Computed values

According to PBEsol+DMFT at 600 K, paramagnetic, BeCoCl4 (space group I-4) (double counting: following, kelvin: 600) has a gap of the paramagnet by DMFT of 4.7 eV, a paramagnet's largest lasting local moment along one axis by DMFT of 2.9 μB and a largest instantaneous local moment along one axis by DMFT of 2.90 μB.
At the r2SCAN meta-GGA level, Ge2Ru2Y (space group I4/mmm, No. 139) shows a density of 8.21 g/cm³, an energy above competing phases of -91 meV/atom, a cohesive energy of 5.60 eV/atom and a states at Fermi level of 0.44 per eV per atom.